Computed values

Ca2Pd2Zn (C2/m) was studied in PET-OMat-S (machine-learned potential), where its unit-cell volume equals 218.8 Å³ and its number of atoms in the cell equals 10.
Within MACE-MPA-0 (machine-learned potential), LuO4Sb (I41/a, no. 88) is found to have a unit-cell volume (24 atoms) of 296.1 Å³.
AlCuTe2 (I-42d, no. 122) was studied in SevenNet-0 (machine-learned potential), where its unit-cell volume (16 atoms) equals 447.3 Å³.
HfSn4S6Se4 (P3m1) was studied in PET-OMat-S+D3(BJ) (machine-learned potential), where its unit-cell volume equals 352.3 Å³ and its number of formula units Z equals 1.
Cs5Se4Th (C2/m, no. 12) was studied in r²SCAN+rVV10, where its unit-cell volume (20 atoms) equals 926.8 Å³.
Within r²SCAN, Nd5Ta2O12 (C2/m) is found to have a unit-cell volume (38 atoms) of 564.7 Å³ and a volume per atom of 14.86 Å³.
Within r²SCANh, Li5Nb5O18W (P1, no. 1) is found to have a unit-cell volume of 335.8 Å³ and a number of formula units Z of 1.
Within r²SCAN, InNY3 (Pm-3m, no. 221) is found to have a unit-cell volume of 111.2 Å³ and a number of atoms in the cell of 5.
Within rev-vdW-DF2, rhombohedral Bi2Te3 is found to have a unit-cell volume (hexagonal axes, Z = 3) of 521.4 Å³ and a volume per atom of 34.76 Å³.
Al4Mo3Ti3 (Amm2, no. 38) was studied in PBE, where its unit-cell volume (Z = 2) equals 320.4 Å³.
Ir4Ru5 (I4/mmm, no. 139) was studied in PET-OMat-S (machine-learned potential), where its unit-cell volume equals 253.7 Å³ and its number of formula units Z equals 2.
BiIn3(BO3)4 (R-3c) was studied in r²SCAN, where its unit-cell volume (hexagonal axes, 120 atoms) equals 1334 Å³ and its volume per atom equals 11.12 Å³.
V2P3O10 (P21/m) was studied in r²SCAN+U, where its unit-cell volume (Z = 2) equals 349.5 Å³.
Within PBEsol, Sr2Fe2Bi2N (C2/m) (remark: not the ground state) is found to have a unit-cell volume (14 atoms) of 305.6 Å³ and a volume per atom of 21.83 Å³.
Within rVV10, STeTi (P-6m2, no. 187) is found to have a unit-cell volume of 140.7 Å³ and a number of atoms in the cell of 6.
AgCuF4 (P21/c) was studied in PBEsol+D3 (remark: doubtful: it relaxed to a cell whose proportions differ from the given one's by over 8%), where its unit-cell volume (12 atoms) equals 137.1 Å³.
Within r²SCAN+rVV10, BiIRa2 (I41/amd, no. 141) is found to have a unit-cell volume of 795.5 Å³ and a number of atoms in the cell of 16.
Al5As6In2Sb (R3m, no. 160) was studied in r²SCAN+D3(BJ), where its unit-cell volume (hexagonal axes) equals 1045 Å³ and its number of atoms in the cell equals 42.
LaPd2As2 (I4/mmm) was studied in PBEsol, where its unit-cell volume (10 atoms) equals 190.1 Å³.
spinel CdS4Sc2 was studied in PBEsol, where its unit-cell volume equals 1214 Å³, its number of formula units Z equals 8 and its volume per atom equals 21.68 Å³.
Within HSE06, ordered Mg0.5Zn0.5WO4 (P2, no. 3) is found to have a unit-cell volume of 132.3 Å³ and a number of atoms in the cell of 12.
Within PBEsol, Cr4Ga (I4/m, no. 87) is found to have a unit-cell volume of 116.3 Å³ and a number of atoms in the cell of 10.
Br2Cl4HfNa2 (C2/m, no. 12) was studied in PET-OMat-S (machine-learned potential), where its unit-cell volume (Z = 2) equals 600.8 Å³ and its volume per atom equals 33.38 Å³.
Sn3SiS4Se4 (P2/m) was studied in HSE06+D3, where its unit-cell volume equals 289.7 Å³, its number of atoms in the cell equals 12 and its volume per atom equals 24.14 Å³.